Computed values

[r2SCAN+rVV10 with HSE06 band edges] Ni₃Sn₄(100)/InGaO₃(101̄2) Schottky contact (remark: this method failed a lab check: a barrier's change between two metals on one substrate): n-type Schottky barrier = 0.0577 eV, p-type Schottky barrier = 3.24 eV
[HSE06] Al₃Ni₅RuTe (P4/nmm, #129): net magnetization = 0.1 μ_B/atom
[HSE06 + spin-orbit coupling] β-SeSn (Cmcm, #63), holes: Seebeck coefficient (1e+18 cm⁻³ doping, 900 K) = 144 μV/K, Seebeck coefficient (1e+19 cm⁻³ doping, 900 K) = 335 μV/K, Seebeck coefficient (1e+20 cm⁻³ doping, 900 K) = 201 μV/K, Seebeck coefficient (1e+21 cm⁻³ doping, 900 K) = 78 μV/K
[HSE06] F₃MoNa₃O₃ (R3, #146), neutral Heᵢ, supercell of 30 atoms: calculated maximum gap around the Fermi energy = 5.652 eV, calculated energy gap between occupied and unoccupied states = 5.652 eV